Calculated properties

* AlPtO4 (space group Cmmm), temperature: 300, mass of: Pt, mass: 27.0: Boltzmann equation in r2SCAN, with Pt's mass set to 27 (remark: without scattering by electrons; metallic, and in good metals electrons carry most of the heat; the lattice part leaves out scattering by electrons, so may be too high) r2SCAN lattice thermal conductivity κ_lat in the b direction at 300 K from the Boltzmann transport equation with one element's mass altered 36.96 W/mK, κ_L along c at 300 K (r2SCAN BTE, mass of one atomic species changed) 97.61 W/mK